DFT results

formula, space group, system, method, result
BCl2Zr2, No. 164, -, r2SCAN+rVV10, density ρ 4.56 g/cm3; decomposition energy ΔEd (compound minus competing phases) -70 meV per atom; cohesion energy 5.84 eV per atom; DOS at EF 0.22 per eV per atom
BrCs3Ge2Pt2, No. 63, "wavelength: 633, thickness: 10", r2SCAN+rVV10, "plasma frequency anisotropy ωp,mid/ωp,max along the principal axes 0.12; −Re(ε)/Im(ε) at a wavelength of 633 nm 0.00; photon-energy span of the hyperbolic band 1.65 eV"
CaO4SiV, No. 74, -, r2SCAN+U, E_f -2.89 eV per atom
Na2Sb(AsF6)F6, R-3, -, r2SCAN, calculated electronic band gap 6.38 eV
F4H3NO2, No. 146, -, r2SCAN+D4, total magnetic moment per atom 0.00 μB per atom
cesium sodium lead chloride CsNa2Pb2Cl7, No. 139, -, r2SCAN, density ρ 3.76 g/cm3; decomposition energy ΔEd (compound minus competing phases) 49 meV per atom; cohesion energy 3.21 eV per atom
silver manganese fluoride AgMnF3, No. 221, "double counting: following, kelvin: 600", "PBEsol+DMFT at 600 K, paramagnetic", PM-state E_gap (DMFT) 2.3 eV; largest PM-state long-lived site magnetic moment along one axis calculated with DMFT 4.9 μB; maximum DMFT instantaneous local moment √⟨m_z²⟩ 4.90 μB
Co2PSb, No. 187, -, PBE, calculated electronic band gap 0.00 eV